crystal  symmetry  method  remark  result
Tm2Te3  Fddd  DFT (r2SCAN)  4f moments left out  magnetic moment 0.00 μB/formula unit
AgCuF3  Pnma, orthorhombic  HISS  other calculations of this phase find no net moment  total magnetic moment 1.0 μB per formula unit